{"formula": "C4 Si3 Zr1", "sg": "P3m1", "xc": "GFN1-xTB (tight binding)", "unit-cell volume [Å³]": 204.3, "number of atoms in the cell": 16, "volume per atom [Å³]": 12.77}
{"formula": "Ba1 Cu1 Ni1 Sr1", "sg": "R3m", "xc": "r2SCAN+rVV10", "volume of the unit cell (hexagonal axes) [Å³]": 375.6, "number of formula units Z": 3, "volume per atom [Å³]": 31.30}
{"formula": "Ge2 Si2 Ta1 Ti1", "sg": "F222", "xc": "PET-OMat-S (machine-learned potential)", "unit cell volume [Å³]": 369.5, "number of atoms in the cell": 24}
{"formula": "Cd1 Hg1 S4 Zn2", "sg": "P-42m", "xc": "PET-OMAD-S (machine-learned potential)", "unit cell volume [Å³]": 175.5, "number of atoms in the cell": 8}
{"formula": "Bi3 In1 Se1 Te5", "sg": "Cm", "xc": "GFN1-xTB (tight binding)", "unit cell volume [Å³]": 593.9, "number of formula units Z": 2}
{"formula": "Cd2 Ni2 Pd1 Zn1", "sg": "I4mm", "xc": "r2SCAN+rVV10", "volume of the unit cell [Å³]": 341.3, "number of atoms in the cell": 24}
{"formula": "Cr2 Ir2 Ni5", "sg": "P-1", "xc": "r²SCAN", "cell volume [Å³]": 106.9, "number of formula units Z": 1, "volume per atom [Å³]": 11.88}
{"formula": "Pt1 Rh1", "sg": "Pm-3m", "xc": "r²SCAN", "cell volume V [Å³]": 29.59, "number of formula units Z": 1}
{"formula": "FePt2Ni9", "sg": "Cmmm", "xc": "SevenNet-0 (machine-learned potential)", "conventional cell volume [Å³]": 281.2, "number of atoms in the cell": 24, "volume per atom [Å³]": 11.72}
{"formula": "Pt3VO8", "sg": "P2/m", "xc": "r²SCAN", "unit cell volume [Å³]": 126.7, "number of atoms in the cell": 12}
{"formula": "C4 Ge3 Si1", "sg": "Pm", "xc": "GFN1-xTB (tight binding)", "remark": "doubtful: it relaxed to a cell whose proportions differ from the given one's by over 8%", "cell volume [Å³]": 101.3, "number of atoms in the cell": 8, "volume per atom [Å³]": 12.67}
{"formula": "C13H13N3O3", "sg": "P2_1", "xc": "r2SCAN+rVV10", "volume of the conventional unit cell (Z = 2) [Å³]": 574.1, "volume per atom [Å³]": 8.970}
{"formula": "C14H17FO4", "sg": "P-1", "xc": "r2SCAN+rVV10", "unit cell volume [Å³]": 601.2, "number of atoms in the cell": 72, "volume per atom [Å³]": 8.350}
{"formula": "BaYGe2", "sg": "Cmcm", "xc": "r²SCAN", "cell volume (48 atoms) [Å³]": 1355}
{"formula": "C1 N1 Zr2", "sg": "Pmmn", "xc": "SevenNet-l3i5 (machine-learned potential)", "cell volume [Å³]": 102.2, "number of atoms in the cell": 8}
{"formula": "Hg2Cd3S2Se3", "sg": "R3m", "xc": "PET-OMat-S (machine-learned potential)", "cell volume (hexagonal axes) [Å³]": 861.4, "number of atoms in the cell": 30, "volume per atom [Å³]": 28.71}